Formula & Space group & Functional & Remark & ω$_{max}$(Γ) [1/cm] \\
\hline
hexagonal Ni$_3$W & P6$_3$/mmc, no. 194 & EAM (force field) & without LO-TO splitting & 299 \\